Simulation summary

According to r2SCAN and r2SCAN+rVV10, ordered Mg0.5Cd0.5Te [Pmn2_1] has a highest linear electro-optical (Pockels) coefficient of 4.06 pm/V, a maximum electro-optic figure of merit n³r of 60.3 pm/V and a largest n³r divided by the dielectric constant along the field of 6.83 pm/V.
According to DFT-r2SCAN, Zr2NiRuBi2 [I-42d] has a highest linear electro-optical (Pockels) coefficient of 0.54 pm/V, a maximum electro-optic figure of merit n³r of 47.2 pm/V and a largest n³r divided by the dielectric constant along the field of 1.72 pm/V.
At the DFT-r2SCAN level, LiZn(CO3)(OH) [Pmn2_1] shows a highest linear electro-optical (Pockels) coefficient of 3.33 pm/V, a maximum electro-optic figure of merit n³r of 13.0 pm/V and a largest n³r divided by the dielectric constant along the field of 2.80 pm/V.
According to DFT-r2SCAN, Ga7S10 [R32] has a highest linear electro-optical (Pockels) coefficient of 0.65 pm/V, a maximum electro-optic figure of merit n³r of 7.71 pm/V and a largest n³r divided by the dielectric constant along the field of 0.99 pm/V.